Calculations on hexagonal Y3Mg3Ag2Ga (space group P-62m) with DFT (r2SCAN) yield a cell volume of 209.9 Å³ and a number of formula units Z of 1.